Ba2VSe4 (space group P21/m), at 300 K
functional: r²SCAN+rVV10
median mean free path of heat-carrying phonons: 11 nm
median v_g of heat-carrying phonons: 1.7 km s⁻¹
κ-weighted median phonon relaxation time: 5.9 ps

C22H13IO2 (space group P-1)
functional: r²SCAN+rVV10
effective mass of electrons (15° from the normal to the a–c plane): 4.0 m_0
electron effective mass at 12° from [1−11]: 7.6 m_0
electron effective mass at 9° from [10−1]: 14 m_0